Simulation summary

- MnTaHf (I4mm, No. 107): r²SCAN mean Bader effective charge QB of Hf 0.97 e, mean Bader effective charge QB of Ta -0.05 e, mean Bader effective charge QB of Mn -0.92 e
- AlK8Sb4 (Fd-3m, No. 227): r2SCAN+rVV10 mean Bader effective charge QB of K 0.72 e, mean Bader effective charge QB of Al 1.43 e, mean Bader effective charge QB of Sb -1.81 e
- Ag3NiF6 (P21/c): r2SCAN+U mean Bader effective charge QB of Ag 0.94 e, mean Bader effective charge QB of Ni 1.51 e, mean Bader effective charge QB of F -0.72 e
- C4H3Cl4O4Rb (P-1, No. 2): r2SCAN+rVV10 mean Bader effective charge QB of Rb 0.90 e, mean Bader effective charge QB of H 0.32 e, mean Bader effective charge QB of C 1.01 e, mean Bader effective charge QB of O -1.26 e, mean Bader effective charge QB of Cl -0.22 e
- LaRh2GeSb (P4/nmm): r²SCAN mean Bader effective charge QB of La 1.58 e, mean Bader effective charge QB of Rh -0.78 e, mean Bader effective charge QB of Ge 0.00 e, mean Bader effective charge QB of Sb -0.01 e
- K2PdVSe4 (Fddd): r2SCAN+rVV10 mean Bader effective charge QB of K 0.83 e, mean Bader effective charge QB of Pd -0.05 e, mean Bader effective charge QB of V 1.38 e, mean Bader effective charge QB of Se -0.75 e
- Fe3(HPO4)4·4H2O (P2_1/c, No. 14): r2SCAN+U mean Bader effective charge QB of Fe 1.91 e, mean Bader effective charge QB of H 0.65 e, mean Bader effective charge QB of P 3.89 e, mean Bader effective charge QB of O -1.45 e
- HfFe6Ge6 (Immm): r²SCAN mean Bader effective charge QB of Hf 1.57 e, mean Bader effective charge QB of Fe 0.15 e, mean Bader effective charge QB of Ge -0.42 e
- ZnCu2Ti (F-43m, No. 216): r²SCAN mean Bader effective charge QB of Ti 1.34 e, mean Bader effective charge QB of Cu -0.49 e, mean Bader effective charge QB of Zn -0.35 e
- VSe4Br (C2/c, No. 15): r2SCAN+rVV10 mean Bader effective charge QB of V 1.36 e, mean Bader effective charge QB of Se -0.22 e, mean Bader effective charge QB of Br -0.46 e
- Au2IrLa5N (Cmc2_1, No. 36): r²SCAN mean Bader effective charge QB of La 1.43 e, mean Bader effective charge QB of Ir -1.91 e, mean Bader effective charge QB of Au -1.76 e, mean Bader effective charge QB of N -1.73 e
- Cd2Ca2Sb3 (C2/m, No. 12): r2SCAN+rVV10 mean Bader effective charge QB of Ca 1.42 e, mean Bader effective charge QB of Cd 0.25 e, mean Bader effective charge QB of Sb -1.11 e
- RuCa2O4 (Pbca, No. 61): r²SCAN mean Bader effective charge QB of Ca 1.58 e, mean Bader effective charge QB of Ru 1.80 e, mean Bader effective charge QB of O -1.24 e
- Co11TiY (Imm2, No. 44): r²SCAN mean Bader effective charge QB of Y 1.68 e, mean Bader effective charge QB of Ti 1.35 e, mean Bader effective charge QB of Co -0.28 e
- Co2Fe (P2/m, No. 10): r²SCAN mean Bader effective charge QB of Fe 0.16 e, mean Bader effective charge QB of Co -0.08 e
- NpYCs2Se4 (P2/m, No. 10): r2SCAN+rVV10 mean Bader effective charge QB of Cs 0.77 e, mean Bader effective charge QB of Y 1.98 e, mean Bader effective charge QB of Np 1.81 e, mean Bader effective charge QB of Se -1.33 e